We ran r2SCAN on tetragonal PbCa₄O₅ (I4) (remark: doubtful) and found that its mh* (harmonic average over directions) is 0.490 m_e.

We ran r2SCAN on cubic PtNi₄Ta (F-43m) and found that its Ta 5d partial density of states at the Fermi level per eV per Ta atom is 0.40, its Ni 3d partial density of states at the Fermi level per eV per Ni atom is 0.57 and its Pt 5d partial density of states at the Fermi level per eV per Pt atom is 0.23.

We ran r2SCAN on rhombohedral Cu₄HfSc₃ (R-3m) and found that its maximum ρλ over the transport axes is 11.8 ×10⁻¹⁶ Ω m².

We ran r2SCAN on SrTiIrO6 (P312) (at 300 K) and found that its 50% thermal conductivity accumulation frequency is 55 1/cm and its 90% thermal conductivity accumulation frequency is 131 1/cm.

We ran r²SCAN + spin-orbit coupling on orthorhombic MoO₃ (Cmcm) (remark: The undoped crystal's own electrons and holes change the coefficient by 10 μV/K or more up to 10¹⁸ per cm³ at 300 K, up to 10²⁰ at 600 K and up to 10²⁰ at 900 K, and the second set's often at heavier doping and lower temperature too. Those values, of which some even have their sign reversed, hang on the gap, and on giving electrons and holes the same relaxation time. r2SCAN usually makes a gap too narrow. HSE06 gives these bands a gap of 1.10 eV) and found that its undoped Seebeck coefficient α at room temperature (scattering rate ∝ DOS) is -607 uV/K, its undoped Seebeck coefficient α at 600 K (scattering rate ∝ DOS) is -320 uV/K and its undoped Seebeck coefficient α at 900 K (scattering rate ∝ DOS) is -230 uV/K.

We ran r²SCAN+rVV10 on monoclinic Nb₂Y₅O₁₂ (C2/m) and found that its crystal density is 5.39 g cm⁻³, its decomposition energy ΔEd (compound minus competing phases) is 19 meV per atom and its E_coh is 7.29 eV atom⁻¹.

When tetragonal PdCs₂I₂Br₄ (I4/mmm) is calculated with r²SCAN + spin-orbit coupling (remark: The undoped crystal's own electrons and holes change the coefficient by 10 μV/K or more up to 10¹⁹ per cm³ at 600 K and up to 10²⁰ at 900 K, and the second set's often at heavier doping and lower temperature too. Those values, of which some even have their sign reversed, hang on the gap, and on giving electrons and holes the same relaxation time. r2SCAN usually makes a gap too narrow. HSE06 gives these bands a gap of 1.02 eV), the ratio of a-axis electrical conductivity to relaxation time at room temperature without doping is 0.00013 ×10¹⁸ per Ω m s, the ratio of a-axis electrical conductivity to relaxation time at 600 K without doping is 0.024 ×10¹⁸ per Ω m s, the ratio of a-axis electrical conductivity to relaxation time at 900 K without doping is 0.17 ×10¹⁸ per Ω m s, the intrinsic c-axis conductivity normalised by the relaxation time τ at room temperature is 0.0015 ×10¹⁸ per Ω m s, the intrinsic c-axis conductivity normalised by the relaxation time τ at 600 K is 0.35 ×10¹⁸ per Ω m s and the intrinsic c-axis conductivity normalised by the relaxation time τ at 900 K is 3.0 ×10¹⁸ per Ω m s.

When tetragonal Ni₄BaSi₄ (I4/m) is calculated with r2SCAN, the C16 is -31.0 GPa.